DFT results

* Hg4S3Te in I-42m: PET-MAD-S 1.6 (machine-learned potential) conventional cell volume (32 atoms) 904.2 Å³, volume per atom 28.26 Å³